First-principles data

formula & space group & method & net magnetic moment per formula unit [μB] \\
\hline
Ta$_{5}$NbIr$_{4}$Pt$_{2}$Al$_{4}$Sb$_{2}$ & No. 21 & r²SCAN & 0.00 \\
BaCoN & No. 62 & r²SCAN & 0.00 \\